Within r2SCAN+rVV10, BeCdTe2 (Pna21, orthorhombic) is found to have a conventional cell volume of 444.3 Å³ and a number of atoms in the cell of 16.

Within PBEsol, Al5P4As (Imm2, orthorhombic) is found to have a cell volume V of 418.6 Å³, a number of formula units Z of 2 and a volume per atom of 20.93 Å³.

Within PBE, SnTiPb2O6 (P4/mmm, tetragonal) is found to have a volume of the unit cell (10 atoms) of 132.2 Å³.

Within PBEsol, GeHfN2O (Cm, monoclinic) is found to have a unit cell volume (10 atoms) of 174.7 Å³ and a volume per atom of 17.47 Å³.